First-principles data

[r2SCAN+rVV10] C18H13ClN2O in P-1: mean Bader charge on carbon atoms = 0.17 e, mean Bader charge on hydrogen atoms = 0.07 e, mean Bader charge on oxygen atoms = -1.18 e, mean Bader charge on nitrogen atoms = -1.26 e, mean Bader charge on chlorine atoms = -0.26 e
[r2SCAN] La2Sr3Ge4 in P21/c: mean Bader charge on strontium atoms = 1.32 e, mean Bader charge on lanthanum atoms = 1.38 e, mean Bader charge on germanium atoms = -1.68 e
[r2SCAN] YKP2S7 in P21/c: mean Bader charge on potassium atoms = 0.86 e, mean Bader charge on yttrium atoms = 2.06 e, mean Bader charge on phosphorus atoms = 1.64 e, mean Bader charge on sulfur atoms = -0.89 e
[r2SCAN] Ba3Ti3O12B2 in P-62m: mean Bader charge on barium atoms = 1.63 e, mean Bader charge on titanium atoms = 2.37 e, mean Bader charge on boron atoms = 2.39 e, mean Bader charge on oxygen atoms = -1.40 e
[r2SCAN+rVV10] Y4N2Te3 in P21/c: mean Bader charge on yttrium atoms = 1.94 e, mean Bader charge on nitrogen atoms = -1.86 e, mean Bader charge on tellurium atoms = -1.35 e
[r2SCAN] Ir2CaBa7O12 in R32: mean Bader charge on barium atoms = 1.52 e, mean Bader charge on calcium atoms = 1.52 e, mean Bader charge on iridium atoms = 1.58 e, mean Bader charge on oxygen atoms = -1.28 e
[r2SCAN] GaIn2Mg6 in P-62m: mean Bader charge on magnesium atoms = 1.43 e, mean Bader charge on indium atoms = -2.69 e, mean Bader charge on gallium atoms = -3.18 e
[r2SCAN+rVV10] Ca4NS in P2/m: mean Bader charge on calcium atoms = 1.20 e, mean Bader charge on nitrogen atoms = -2.09 e, mean Bader charge on sulfur atoms = -1.62 e
[r2SCAN] ScHf4Ru5 in P4/mmm: mean Bader charge on scandium atoms = 1.53 e, mean Bader charge on hafnium atoms = 1.58 e, mean Bader charge on ruthenium atoms = -1.57 e
[r2SCAN] PdAg2F4 in I4/mmm: mean Bader charge on silver atoms = 0.79 e, mean Bader charge on palladium atoms = 1.07 e, mean Bader charge on fluorine atoms = -0.66 e
[r2SCAN+rVV10] SnIn4S4 in Pa-3: mean Bader charge on indium atoms = 0.98 e, mean Bader charge on tin atoms = -0.08 e, mean Bader charge on sulfur atoms = -0.96 e
[r2SCAN+rVV10] AuZnKSe2 in Cmme: mean Bader charge on potassium atoms = 0.85 e, mean Bader charge on zinc atoms = 0.79 e, mean Bader charge on gold atoms = -0.08 e, mean Bader charge on selenium atoms = -0.78 e
[r2SCAN+rVV10] Bi4Ca12PN3 in Im-3m: mean Bader charge on calcium atoms = 1.38 e, mean Bader charge on bismuth atoms = -2.06 e, mean Bader charge on phosphorus atoms = -2.09 e, mean Bader charge on nitrogen atoms = -2.08 e
[r2SCAN] Cu2Nb3Se6 in Cmc21: mean Bader charge on copper atoms = 0.43 e, mean Bader charge on niobium atoms = 1.40 e, mean Bader charge on selenium atoms = -0.84 e
[r2SCAN] Rh2PtSb in P4/mmm: mean Bader charge on rhodium atoms = -0.17 e, mean Bader charge on platinum atoms = -0.54 e, mean Bader charge on antimony atoms = 0.87 e
[r2SCAN] PtAg2O4 in C2/m: mean Bader charge on silver atoms = 0.80 e, mean Bader charge on platinum atoms = 1.83 e, mean Bader charge on oxygen atoms = -0.86 e
[r2SCAN] In5ZnHf6 in Cmmm: mean Bader charge on hafnium atoms = 0.81 e, mean Bader charge on zinc atoms = -0.72 e, mean Bader charge on indium atoms = -0.83 e
[r2SCAN+rVV10] ZnCs6S4 in P63mc: mean Bader charge on cesium atoms = 0.75 e, mean Bader charge on zinc atoms = 0.88 e, mean Bader charge on sulfur atoms = -1.35 e
[r2SCAN] CsTlZnF6 in Imma: mean Bader charge on cesium atoms = 0.95 e, mean Bader charge on thallium atoms = 1.93 e, mean Bader charge on zinc atoms = 1.54 e, mean Bader charge on fluorine atoms = -0.74 e
[r2SCAN] Cs2Rb3OsO6 in C2/m: mean Bader charge on cesium atoms = 0.84 e, mean Bader charge on rubidium atoms = 0.84 e, mean Bader charge on osmium atoms = 2.71 e, mean Bader charge on oxygen atoms = -1.15 e
[r2SCAN] Eu2F5 in C2/c: mean Bader charge on europium atoms = 2.04 e, mean Bader charge on fluorine atoms = -0.82 e
[r2SCAN] TaMg2Na3O6 in C2/m: mean Bader charge on sodium atoms = 0.86 e, mean Bader charge on magnesium atoms = 1.75 e, mean Bader charge on tantalum atoms = 2.97 e, mean Bader charge on oxygen atoms = -1.51 e
[r2SCAN] Fe4Ta5P4 in I4/m: mean Bader charge on tantalum atoms = 1.08 e, mean Bader charge on iron atoms = 0.16 e, mean Bader charge on phosphorus atoms = -1.50 e
[r2SCAN+U] SrMn3As3O12 in Imma: mean Bader charge on strontium atoms = 1.71 e, mean Bader charge on manganese atoms = 1.70 e, mean Bader charge on arsenic atoms = 2.80 e, mean Bader charge on oxygen atoms = -1.27 e